Computed values

amorphous SiO2/HfO2 with an oxide layer of 50% Mg and 50% Th was studied in r²SCAN (remark: a learned potential made the glass), where its Vth change equals -0.279 V, its increase in stack thickness equals 2.32 Å and its ΔE per cation vs. crystalline oxide equals 0.284 eV.